Simulation summary

Sr3PbNiO6 (R-3c) / r²SCAN+U / rms displacement at 298 K (O, c) 0.080 Å / rms displacement at 298 K (O, perpendicular to c) 0.086 Å
Li4RuTcO6 (C2) / DFT (r2SCAN) / rms displacement at 298 K (Tc, a) 0.058 Å / rms displacement at 298 K (Tc, b) 0.056 Å / rms displacement at 298 K (Tc, c) 0.062 Å / rms displacement at 298 K (O, a) 0.077 Å / rms displacement at 298 K (O, b) 0.070 Å / rms displacement at 298 K (O, c) 0.078 Å
AgFe(SeO4)2 (C2/m) / r²SCAN+U / rms displacement at 298 K (Se, b) 0.080 Å / rms displacement at 298 K (Se, c) 0.094 Å / rms displacement at 298 K (O, a) 0.136 Å / rms displacement at 298 K (O, b) 0.133 Å / rms displacement at 298 K (O, c) 0.125 Å
ScRu2 (P6_3/mmc) / DFT (r2SCAN) / rms displacement at 298 K (Sc, c) 0.082 Å / rms displacement at 298 K (Sc, perpendicular to c) 0.085 Å / rms displacement at 298 K (Ru, c) 0.070 Å / rms displacement at 298 K (Ru, perpendicular to c) 0.075 Å
K2NaInCl6 (P2_1/c) / r²SCAN+rVV10 / rms displacement at 298 K (K, a) 0.190 Å / rms displacement at 298 K (K, b) 0.171 Å / rms displacement at 298 K (K, c) 0.184 Å / rms displacement at 298 K (Na, a) 0.157 Å / rms displacement at 298 K (Na, b) 0.148 Å / rms displacement at 298 K (Na, c) 0.148 Å
Ca5Ge3O11 (P-1) / DFT (r2SCAN) / rms displacement at 298 K (O, a) 0.100 Å / rms displacement at 298 K (O, b) 0.098 Å / rms displacement at 298 K (O, c) 0.096 Å
AgCdInS3 (Cm) / r²SCAN+rVV10 / rms displacement at 298 K (Ag, a) 0.198 Å / rms displacement at 298 K (Ag, b) 0.216 Å / rms displacement at 298 K (Ag, c) 0.199 Å / rms displacement at 298 K (Cd, a) 0.153 Å / rms displacement at 298 K (Cd, b) 0.149 Å / rms displacement at 298 K (Cd, c) 0.158 Å
CaVF5 (C2/c) / r²SCAN+U / rms displacement at 298 K (F, a) 0.143 Å / rms displacement at 298 K (F, b) 0.135 Å / rms displacement at 298 K (F, c) 0.145 Å
EuCu2Ge2 (I4/mmm) / DFT (r2SCAN) / rms displacement at 298 K (Eu, c) 0.091 Å / rms displacement at 298 K (Eu, perpendicular to c) 0.076 Å / rms displacement at 298 K (Cu, c) 0.090 Å / rms displacement at 298 K (Cu, perpendicular to c) 0.109 Å / rms displacement at 298 K (Ge, c) 0.087 Å / rms displacement at 298 K (Ge, perpendicular to c) 0.088 Å
FeTi2O2(PO4)2 (P2_1/c) / r²SCAN+U / rms displacement at 298 K (Fe, a) 0.089 Å / rms displacement at 298 K (Fe, b) 0.075 Å / rms displacement at 298 K (Fe, c) 0.086 Å / rms displacement at 298 K (Ti, a) 0.075 Å / rms displacement at 298 K (Ti, b) 0.071 Å / rms displacement at 298 K (Ti, c) 0.074 Å
K6Na3AlSb4 (P6_3/mmc) / r²SCAN+rVV10 / rms displacement at 298 K (K, c) 0.165 Å / rms displacement at 298 K (K, perpendicular to c) 0.158 Å / rms displacement at 298 K (Na, c) 0.155 Å / rms displacement at 298 K (Na, perpendicular to c) 0.173 Å / rms displacement at 298 K (Al, c) 0.120 Å / rms displacement at 298 K (Al, perpendicular to c) 0.122 Å
AlB2-type VB2 (P6/mmm) / DFT (r2SCAN) / rms displacement at 298 K (V, c) 0.048 Å / rms displacement at 298 K (V, perpendicular to c) 0.049 Å / rms displacement at 298 K (B, c) 0.063 Å / rms displacement at 298 K (B, perpendicular to c) 0.053 Å
SrAu3In3 (Pmmn) / DFT (r2SCAN) / rms displacement at 298 K (In, a) 0.112 Å / rms displacement at 298 K (In, b) 0.110 Å / rms displacement at 298 K (In, c) 0.111 Å
alpha-KHoW2O8 / DFT (r2SCAN) / rms displacement at 298 K (K, a) 0.126 Å / rms displacement at 298 K (K, b) 0.117 Å / rms displacement at 298 K (K, c) 0.127 Å / rms displacement at 298 K (Ho, a) 0.081 Å / rms displacement at 298 K (Ho, b) 0.063 Å / rms displacement at 298 K (Ho, c) 0.068 Å
BaSm2S4 (Pnma) / r²SCAN+rVV10 / rms displacement at 298 K (S, a) 0.098 Å / rms displacement at 298 K (S, b) 0.087 Å / rms displacement at 298 K (S, c) 0.095 Å
CuAu2F8 (P21/c) / DFT (r2SCAN) / rms displacement at 298 K (F, a) 0.131 Å / rms displacement at 298 K (F, b) 0.129 Å / rms displacement at 298 K (F, c) 0.146 Å
EuGaSn (P6_3/mmc) / DFT (r2SCAN) / rms displacement at 298 K (Eu, c) 0.104 Å / rms displacement at 298 K (Eu, perpendicular to c) 0.108 Å / rms displacement at 298 K (Ga, c) 0.141 Å / rms displacement at 298 K (Ga, perpendicular to c) 0.094 Å / rms displacement at 298 K (Sn, c) 0.108 Å / rms displacement at 298 K (Sn, perpendicular to c) 0.095 Å
RbCr3S3 (P6_3/m) / DFT (r2SCAN) / rms displacement at 298 K (Rb, c) 0.180 Å / rms displacement at 298 K (Rb, perpendicular to c) 0.143 Å / rms displacement at 298 K (Cr, c) 0.087 Å / rms displacement at 298 K (Cr, perpendicular to c) 0.108 Å / rms displacement at 298 K (S, c) 0.094 Å / rms displacement at 298 K (S, perpendicular to c) 0.112 Å
CoMn2Ti2S8 (C2/m) / DFT (r2SCAN) / rms displacement at 298 K (Co, a) 0.100 Å / rms displacement at 298 K (Co, b) 0.089 Å / rms displacement at 298 K (Co, c) 0.097 Å / rms displacement at 298 K (Mn, a) 0.096 Å / rms displacement at 298 K (Mn, b) 0.080 Å / rms displacement at 298 K (Mn, c) 0.088 Å
La2CoMnO6 (R-3) / r²SCAN+U / rms displacement at 298 K (O, c) 0.102 Å / rms displacement at 298 K (O, perpendicular to c) 0.089 Å
LiAuI4 (P2_1/c) / r²SCAN+rVV10 / rms displacement at 298 K (Li, a) 0.200 Å / rms displacement at 298 K (Li, b) 0.206 Å / rms displacement at 298 K (Li, c) 0.220 Å / rms displacement at 298 K (Au, a) 0.128 Å / rms displacement at 298 K (Au, b) 0.141 Å / rms displacement at 298 K (Au, c) 0.136 Å
CaZnCoF6 (P-31c) / r²SCAN+U / rms displacement at 298 K (F, c) 0.122 Å / rms displacement at 298 K (F, perpendicular to c) 0.110 Å
β-FeB (Pnma) / DFT (r2SCAN) / rms displacement at 298 K (Fe, a) 0.057 Å / rms displacement at 298 K (Fe, b) 0.057 Å / rms displacement at 298 K (Fe, c) 0.053 Å / rms displacement at 298 K (B, a) 0.066 Å / rms displacement at 298 K (B, b) 0.059 Å / rms displacement at 298 K (B, c) 0.066 Å
KAgCO3 (Ibca) / DFT (r2SCAN) / rms displacement at 298 K (K, a) 0.119 Å / rms displacement at 298 K (K, b) 0.136 Å / rms displacement at 298 K (K, c) 0.123 Å / rms displacement at 298 K (Ag, a) 0.147 Å / rms displacement at 298 K (Ag, b) 0.117 Å / rms displacement at 298 K (Ag, c) 0.114 Å